Formula  Symmetry  Theory  Remark  Result  measured
Ga1 Ni1 O3  P-1, #2  r2SCAN+U  -  energy above hull 113 meV/atom; density 6.21 g/cm³  -
Mg1 Np1 O6 Sc1  P-31c, #163  r2SCAN meta-GGA  -  energy above hull 100 meV/atom; cohesive energy 6.01 eV/atom; density 6.13 g/cm³; formation energy with spin-orbit coupling -3.044 eV/atom  -
Cr1 O4 Tl2  C2/m, #12  r2SCAN meta-GGA  -  energy above hull 0.0 meV/atom; cohesive energy 4.26 eV/atom; density 6.99 g/cm³; formation energy with spin-orbit coupling -1.490 eV/atom  Cr1 O4 Tl2 (Pnma): density = 6.94 g/cm³, formation enthalpy = -225.8 kcal/mol (298 K)
I1 Pr1 Te1  Pmmn, #59  r2SCAN+rVV10  4f levels left out  energy above hull 36 meV/atom; density 5.73 g/cm³; formation energy with spin-orbit coupling -1.664 eV/atom  -
Ce1 I6 K1 Li2  R3, #146  r2SCAN+U  -  energy above hull 41 meV/atom; density 4.03 g/cm³  -
B4 F2 O5  C2/m, #12  r2SCAN+rVV10  -  energy above hull 74 meV/atom; cohesive energy 6.37 eV/atom; density 2.20 g/cm³  -
Be3 Fr4 O5  C2/c, #15  r2SCAN meta-GGA  -  energy above hull 18 meV/atom; density 6.96 g/cm³; formation energy with spin-orbit coupling -2.053 eV/atom  -
Fe2 Na2 O1 Se2  I4/mmm, #139  r2SCAN meta-GGA  -  energy above hull 59 meV/atom; cohesive energy 3.82 eV/atom; density 4.51 g/cm³  -
Al1 Br6 Fe1  Cm, #8  r2SCAN+U+rVV10  -  energy above hull 61 meV/atom; density 3.45 g/cm³  -
Cd1 Mn2 O6 Ti1  R3, #146  r2SCAN+U  -  energy above hull 28 meV/atom; density 5.52 g/cm³  -
Bi1 I6 Na2 Rb1  R3, #146  r2SCAN+rVV10  -  energy above hull 42 meV/atom; cohesive energy 2.54 eV/atom; density 4.36 g/cm³; formation energy with spin-orbit coupling -1.064 eV/atom  -
C8H10BrNO  P-1  r2SCAN+rVV10  -  energy above hull 156 meV/atom; cohesive energy 4.71 eV/atom; density 1.81 g/cm³  -